First-principles data

Crystal; Space group; Theory; Hull distance [meV/atom]; Cohesive energy per atom [eV per atom]; D(EF) [per eV per atom]; Unrenormalised electronic heat capacity coefficient [mJ/(mol K²)]; Mass density [g cm⁻³]
Ca2Mg5Ag4; Fmmm; DFT (r2SCAN); 97; 2.33; 0.47; 12.2; 4.07
Mn2CoRh; Imm2; DFT (r2SCAN); 78; 4.39; 0.56; 5.28; 8.55